DFT results

Q: What does DFT-HSE06 give for LiGaGe (F-43m, no. 216)?
A: The cell volume is 212.1 Å³, the number of formula units Z is 4 and the volume per atom is 17.68 Å³.

Q: What does Stillinger-Weber (force field) give for Hg2SSe (P3m1)?
A: The cell volume (12 atoms) is 318.9 Å³.

Q: What does DFT-r2SCAN give for Li2Ni3I2O12 (R-3, no. 148)?
A: The cell volume (hexagonal axes, Z = 3) is 555.2 Å³.

Task: estimate the DFT-r2SCAN result for MgAl2SiO6 (R-3, no. 148).
Answer: cell volume (hexagonal axes) 519.6 Å³, number of formula units Z 6 and volume per atom 8.660 Å³